Computed values

When Zr6FeCo5 [Cmmm] is calculated with PBEsol+SOC, the total spin moment is 4.62 μB per formula unit.
We ran r²SCAN on YSc5 [R32] and found that its magnetic moment is 4.1 μB per formula unit.
We ran PBE+U on Rb2MgNiF6 [R-3m] (remark: another spin order may be lower) and found that its magnetic moment per formula unit is 2.0 μB.
We ran r²SCAN on TiMn2Rh3 [P4/mmm] and found that its total spin moment per formula unit is 0.00 μB.
When Al(OH)F2·H2O [C2/m] is calculated with r2SCAN+rVV10, the total spin moment per formula unit is 0.00 μB.
We ran r²SCAN on CaIn2O4 [Fd-3m] and found that its magnetic moment per formula unit is 0.00 μB.
When Ba2CuO2I2 [I4/mmm] is calculated with r²SCAN, the total magnetic moment is 0.00 μB per formula unit.
We ran vdW-DF2 on MnNiBr4 [P4/nbm] (remark: another spin order may be lower) and found that its net moment is 3.0 μB/formula unit.
When Ti4(CN2)N4 [Immm] is calculated with r²SCAN (remark: the magnetic order is undecided), the magnetic moment is 0.66 μB/formula unit.
When RbKMn2Cl6 [Cmmm] is calculated with PBEsol+SOC (remark: another spin order may be lower), the net moment per formula unit is 10.00 μB.
We ran r2SCAN+rVV10 on Cs2WO(O2)F4 [Cc] and found that its magnetic moment is 0.00 μB per formula unit.
When LuFe2Pb2 [I4/mmm] is calculated with PBE (remark: another spin order may be lower), the total magnetic moment is 4.85 μB per formula unit.
When Ag2NbVS4 [P-6m2] is calculated with r²SCAN, the net moment is 0.00 μB/formula unit.
We ran r²SCAN on Ti2O3(TeO3) [P31m] and found that its total magnetic moment is 0.00 μB/formula unit.
We ran r²SCAN on BaAgSF [P4/nmm] and found that its magnetic moment per formula unit is 0.00 μB.
When Mn2RhPt2 [I4mm] is calculated with PBE, the magnetic moment is 0.00 μB/formula unit.